monoclinic K3TeF7 (No. 8) by r2SCAN meta-GGA => Vzz(Te) -10.6 ×10²¹ V/m², Te-site field-gradient asymmetry parameter 0.28